film of fcc cobalt(111) on palladium(111), coincidence cell 3 | r2SCAN+rVV10 | ideal work of separation (W_sep): 4.45 J m⁻² | shortest interfacial contact distance: 2.39 Å | contact potential difference Φ(film) − Φ(substrate): -0.0551 eV
film of calcium orthostannate (010) on magnesium aluminate (111) | r2SCAN+rVV10 | ideal work of separation (W_sep): 2.88 J m⁻² | shortest interfacial contact distance: 1.69 Å | potential step due to the interface dipole: 1.88 eV
film of BaHfN2(001) on magnesium stannide (111) | r2SCAN+rVV10 | ideal work of separation (W_sep): 1.07 J m⁻² | shortest interfacial contact distance: 2.01 Å | potential step due to the interface dipole: -2.66 eV
film of lithium fluoride (100) on magnesium tetraboride (001) | r2SCAN+rVV10 | ideal work of separation (W_sep): 0.593 J m⁻² | shortest interfacial contact distance: 2.02 Å | potential step due to the interface dipole: -1.70 eV
film of copper monotelluride (001) on palladium(111) | r2SCAN+rVV10 | ideal work of separation (W_sep): 1.67 J m⁻² | shortest interfacial contact distance: 2.55 Å | contact potential difference Φ(film) − Φ(substrate): -0.555 eV
film of Ti3AlN(110) on zinc-blende boron nitride (110) | r2SCAN+rVV10 (remark: this method failed a lab check: work of separation) | ideal work of separation (W_sep): 2.77 J m⁻²
film of indium phosphide (110) on gadolinium titanate (110) | r2SCAN+rVV10 | ideal work of separation (W_sep): 0.304 J m⁻² | shortest interfacial contact distance: 1.65 Å | potential step due to the interface dipole: 1.21 eV
film of rubidium trisulfide (100) on titanium dioxide (101) (I41/amd) | r2SCAN+rVV10 | ideal work of separation (W_sep): 0.61 J m⁻² | shortest interfacial contact distance: 2.46 Å | potential step due to the interface dipole: -0.27 eV
Pm-3m NiAl(110) on I4/mmm BaO2(001) | r2SCAN+rVV10 (remark: this method failed a lab check: work of separation) | ideal work of separation (W_sep): 4.02 J m⁻²
film of silver aluminum sulfide (101) on zinc silicon arsenide (101) | r2SCAN+rVV10 | ideal work of adhesion: 1.05 J m⁻² | shortest interfacial contact distance: 2.29 Å
R-3m Ba3As2O8(0001) on F-43m InP(110) | r2SCAN+rVV10 | ideal work of separation (W_sep): 0.31 J m⁻² | shortest interfacial contact distance: 2.26 Å | potential step due to the interface dipole: -2.01 eV
film of Pd7Se4(110) on KNdTe2(10-14) | r2SCAN+rVV10 (remark: this method failed a lab check: work of separation) | ideal work of separation (W_sep): 0.89 J m⁻²
interface between ruthenium aluminide (110) and B-ended aluminium diboride-type scandium diboride (0001) | r2SCAN+rVV10 | separation work: 5.14 J m⁻² | min(W_sep, 2γ_metal): 5.14 J m⁻² | contact angle θ: 26 deg | interlayer distance at the interface: 1.70 Å
film of Ca3Ti2O7(110) on bismuth niobate (010) | r2SCAN+rVV10 | ideal work of separation (W_sep): 0.715 J m⁻² | shortest interfacial contact distance: 2.25 Å | potential step due to the interface dipole: 0.0128 eV
film of sodium fluoride (100) on Ca4Bi2O(001) | r2SCAN+rVV10 | ideal work of separation (W_sep): 0.559 J m⁻² | shortest interfacial contact distance: 2.36 Å | potential step due to the interface dipole: -1.34 eV
Fm-3m Al(100) on P-421m AgYTe2(001) | r2SCAN+rVV10 (remark: this method failed a lab check: work of separation) | ideal work of separation (W_sep): 0.538 J m⁻²
P63/mmc Lu(0001) on Fddd TiSi2(001) | r2SCAN+rVV10 | ideal work of separation (W_sep): 3.17 J m⁻² | shortest interfacial contact distance: 2.65 Å | contact potential difference Φ(film) − Φ(substrate): -0.0616 eV
P2/c ScTaO4(110) on F-43m ScNiSb(110) | r2SCAN+rVV10 | ideal work of separation (W_sep): 1.04 J m⁻² | shortest interfacial contact distance: 2.05 Å | potential step due to the interface dipole: -0.98 eV
film of HfIr3(111) on InGaO3(0001) | r2SCAN+rVV10 (remark: this method failed a lab check: work of separation) | ideal work of separation (W_sep): 2.66 J m⁻²
film of trinickel diselenide (10-11) on lithium zinc phosphide (110) | r2SCAN+rVV10 (remark: this method failed a lab check: work of separation) | ideal work of separation (W_sep): 0.75 J m⁻²
Fm-3m Cu(111) on Fm-3m Al(111), fit 2 | r2SCAN+rVV10 | ideal work of separation (W_sep): 2.95 J m⁻² | shortest interfacial contact distance: 2.37 Å | contact potential difference Φ(film) − Φ(substrate): 0.879 eV
film of actinium oxybromide (001) on cubic cadmium selenide (100) | r2SCAN+rVV10 | ideal work of separation (W_sep): 0.50 J m⁻² | shortest interfacial contact distance: 3.00 Å | potential step due to the interface dipole: 0.17 eV
film of zirconium disilicide (010) on gallium(001) | r2SCAN+rVV10 | ideal work of separation (W_sep): 2.41 J m⁻² | shortest interfacial contact distance: 2.79 Å | contact potential difference Φ(film) − Φ(substrate): -0.233 eV
film of CoGa(110) on tungsten disilicide (110) | r2SCAN+rVV10 | ideal work of separation (W_sep): 3.64 J m⁻² | shortest interfacial contact distance: 2.26 Å | contact potential difference Φ(film) − Φ(substrate): 0.70 eV